| crystal | symmetry | functional | result | experimental value |
|---|---|---|---|---|
| NiInGa₄ | P2₁/m, no. 11 | DFT-r2SCAN | convex hull distance ΔE_hull 99 meV/atom; cohesive energy per atom 3.16 eV per atom; density of states at the Fermi level 0.31 per eV per atom; bare electronic specific heat coefficient γ 4.38 mJ/(mol K²); volumetric mass density 7.35 g/cc | - |
| NbV₂ | Fd-3m, no. 227 | DFT-r2SCAN | convex hull distance ΔE_hull 14 meV/atom; cohesive energy per atom 5.31 eV per atom; density of states at the Fermi level 1.80 per eV per atom; bare electronic specific heat coefficient γ 12.75 mJ/(mol K²); volumetric mass density 7.15 g/cc | - |
| ordered Mg₀.₅Zn₁.₅Cu | Cmcm, no. 63 | DFT-r2SCAN | convex hull distance ΔE_hull 111 meV/atom; cohesive energy per atom 2.37 eV per atom; density of states at the Fermi level 0.27 per eV per atom; bare electronic specific heat coefficient γ 1.95 mJ/(mol K²); volumetric mass density 6.41 g/cc | - |
| Ir2GaAl | P4/mmm | DFT-r2SCAN | convex hull distance ΔE_hull 11 meV/atom; cohesive energy per atom 5.90 eV per atom; density of states at the Fermi level 0.25 per eV per atom; bare electronic specific heat coefficient γ 2.32 mJ/(mol K²); volumetric mass density 14.66 g/cc; E_form (SOC) -0.700 eV per atom | - |
| Sr₄PdBi₈ | Pmm2, no. 25 | r²SCAN+rVV10 | convex hull distance ΔE_hull 26 meV/atom; cohesive energy per atom 3.19 eV per atom; density of states at the Fermi level 0.35 per eV per atom; bare electronic specific heat coefficient γ 10.7 mJ/(mol K²); volumetric mass density 8.51 g/cc; E_form (SOC) -0.685 eV per atom | - |
| BaCaAu10 | Pmmm | DFT-r2SCAN | convex hull distance ΔE_hull 3 meV/atom; cohesive energy per atom 3.66 eV per atom; density of states at the Fermi level 0.34 per eV per atom; bare electronic specific heat coefficient γ 9.6 mJ/(mol K²); volumetric mass density 13.87 g/cc; E_form (SOC) -0.468 eV per atom | - |
| Y₂PtSi₃ | P6/mmm, no. 191 | DFT-r2SCAN | convex hull distance ΔE_hull 0.0 meV/atom; cohesive energy per atom 5.74 eV per atom; density of states at the Fermi level 0.36 per eV per atom; bare electronic specific heat coefficient γ 5.10 mJ/(mol K²); volumetric mass density 6.49 g/cc; E_form (SOC) -1.084 eV per atom | - |
| Sc6Ru5Al | Immm | DFT-r2SCAN | convex hull distance ΔE_hull 0.0 meV/atom; cohesive energy per atom 5.55 eV per atom; density of states at the Fermi level 0.38 per eV per atom; bare electronic specific heat coefficient γ 10.7 mJ/(mol K²); volumetric mass density 6.64 g/cc | - |
| Sc₂AuN | Cmcm, no. 63 | DFT-r2SCAN | convex hull distance ΔE_hull 122 meV/atom; cohesive energy per atom 5.46 eV per atom; density of states at the Fermi level 0.62 per eV per atom; bare electronic specific heat coefficient γ 5.88 mJ/(mol K²); volumetric mass density 8.06 g/cc; E_form (SOC) -1.416 eV per atom | - |
| Mg₃Pd₃Ga₂ | Cmcm, no. 63 | DFT-r2SCAN | convex hull distance ΔE_hull 50 meV/atom; cohesive energy per atom 3.47 eV per atom; density of states at the Fermi level 0.31 per eV per atom; bare electronic specific heat coefficient γ 5.76 mJ/(mol K²); volumetric mass density 6.48 g/cc | - |
| CoNi₁₄Cu | Amm2, no. 38 | DFT-r2SCAN | convex hull distance ΔE_hull 37 meV/atom; cohesive energy per atom 4.58 eV per atom; density of states at the Fermi level 1.14 per eV per atom; bare electronic specific heat coefficient γ 42.9 mJ/(mol K²); volumetric mass density 9.23 g/cc | - |
| ordered La₂Ge₀.₅Si₀.₅ | Pmmn, no. 59 | DFT-r2SCAN | convex hull distance ΔE_hull 96 meV/atom; cohesive energy per atom 4.64 eV per atom; density of states at the Fermi level 0.74 per eV per atom; bare electronic specific heat coefficient γ 5.25 mJ/(mol K²); volumetric mass density 6.39 g/cc | - |
| Ca₃In₅Br₁₂ | P-62m, no. 189 | r²SCAN+rVV10 | convex hull distance ΔE_hull 41 meV/atom; cohesive energy per atom 3.31 eV per atom; density of states at the Fermi level 0.19 per eV per atom; bare electronic specific heat coefficient γ 9.0 mJ/(mol K²); volumetric mass density 4.37 g/cc | - |
| BaGa₂Al | Pnma, no. 62 | DFT-r2SCAN | convex hull distance ΔE_hull 26 meV/atom; cohesive energy per atom 3.29 eV per atom; density of states at the Fermi level 0.38 per eV per atom; bare electronic specific heat coefficient γ 3.56 mJ/(mol K²); volumetric mass density 5.07 g/cc | - |
| Tb₂Fe₃Si₅ | P4/mnc, no. 128 | DFT-r2SCAN | convex hull distance ΔE_hull 6 meV/atom; density of states at the Fermi level 0.27 per eV per atom; bare electronic specific heat coefficient γ 6.3 mJ/(mol K²); volumetric mass density 7.09 g/cc; total moment (4f moments not included) 0.00 μB per formula unit | - |
| Ti₄Co₃Zn | Pmmm, no. 47 | DFT-r2SCAN | convex hull distance ΔE_hull 37 meV/atom; cohesive energy per atom 4.63 eV per atom; density of states at the Fermi level 0.60 per eV per atom; bare electronic specific heat coefficient γ 11.36 mJ/(mol K²); volumetric mass density 6.51 g/cc | - |
| La₂RhIrIn₄ | Amm2, no. 38 | DFT-r2SCAN | convex hull distance ΔE_hull 2 meV/atom; cohesive energy per atom 4.49 eV per atom; density of states at the Fermi level 0.43 per eV per atom; bare electronic specific heat coefficient γ 8.08 mJ/(mol K²); volumetric mass density 9.20 g/cc; E_form (SOC) -0.731 eV per atom | - |
| NiCu2Zn | Pmm2 | DFT-r2SCAN | convex hull distance ΔE_hull 38 meV/atom; cohesive energy per atom 3.57 eV per atom; density of states at the Fermi level 0.31 per eV per atom; bare electronic specific heat coefficient γ 2.88 mJ/(mol K²); volumetric mass density 9.03 g/cc | - |
| Ti₈C₃N₃S₂ | P-3m1, no. 164 | DFT-r2SCAN | convex hull distance ΔE_hull 73 meV/atom; cohesive energy per atom 6.54 eV per atom; density of states at the Fermi level 0.29 per eV per atom; bare electronic specific heat coefficient γ 11.0 mJ/(mol K²); volumetric mass density 4.96 g/cc | - |
| LaCuIn₄ | Cmcm, no. 63 | DFT-r2SCAN | convex hull distance ΔE_hull 1 meV/atom; cohesive energy per atom 3.33 eV per atom; density of states at the Fermi level 0.32 per eV per atom; bare electronic specific heat coefficient γ 4.56 mJ/(mol K²); volumetric mass density 7.71 g/cc | - |
| MnNiCu₂ | P4/mmm, no. 123 | DFT-r2SCAN | convex hull distance ΔE_hull 58 meV/atom; cohesive energy per atom 4.01 eV per atom; density of states at the Fermi level 0.24 per eV per atom; bare electronic specific heat coefficient γ 2.24 mJ/(mol K²); volumetric mass density 8.41 g/cc | - |
| CoTe | P6₃/mmc, no. 194 | DFT-r2SCAN | convex hull distance ΔE_hull 86 meV/atom; cohesive energy per atom 3.54 eV per atom; density of states at the Fermi level 0.31 per eV per atom; bare electronic specific heat coefficient γ 1.46 mJ/(mol K²); volumetric mass density 8.30 g/cc; E_form (SOC) -0.032 eV per atom | density = 8.77 g/cm³ (B8), formation enthalpy = -0.195 eV/atom (NiAs type, 298 K) |
| ordered Zr₀.₇₅Ti₀.₂₅Rh | P4/mmm, no. 123 | DFT-r2SCAN | convex hull distance ΔE_hull 96 meV/atom; cohesive energy per atom 6.22 eV per atom; density of states at the Fermi level 1.20 per eV per atom; bare electronic specific heat coefficient γ 5.64 mJ/(mol K²); volumetric mass density 9.04 g/cc | - |
| LaCu2In5 | Immm | DFT-r2SCAN | convex hull distance ΔE_hull 48 meV/atom; cohesive energy per atom 3.25 eV per atom; density of states at the Fermi level 0.29 per eV per atom; bare electronic specific heat coefficient γ 5.44 mJ/(mol K²); volumetric mass density 7.81 g/cc | - |